At the r²SCAN level, Pt5Sc2NpLu2 (#63) shows a conventional cell volume of 812.0 Å³ and a number of formula units Z of 4. At the PET-OMat-S (machine-learned potential) level, Ni2Pt4CoMnFe4 (#99) shows a cell volume V (12 atoms) of 158.3 Å³ and a volume per atom of 13.19 Å³. According to GGA-PBEsol, Ru5W2 (#166) has a conventional cell volume (hexagonal axes) of 296.1 Å³ and a number of formula units Z of 3. At the r2SCAN+rVV10 level, Rb5H3Cl2 (C2/m) shows a cell volume of 597.6 Å³, a number of formula units Z of 2 and a volume per atom of 29.88 Å³. According to r²SCAN, RuNb3 (#223) has a volume of the unit cell of 135.9 Å³, a number of atoms in the cell of 8 and a volume per atom of 16.99 Å³. According to HISS, BiLa3O3 (#12) has a unit cell volume of 625.9 Å³, a number of formula units Z of 4 and a volume per atom of 22.35 Å³. According to optB88-vdW, ZrYSb2 (#166) has a unit-cell volume (hexagonal axes) of 330.3 Å³, a number of formula units Z of 3 and a volume per atom of 27.52 Å³. At the GGA-PBEsol level, Sn2CdCaRb4 (#12) shows a conventional cell volume (16 atoms) of 701.4 Å³.